Computed values

formula & functional & energy from the start [eV] \\
\hline
Si: silicon with 3 Si and 1 H added, in charge state +1, structure e9d708 & PBEsol & -0.73 \\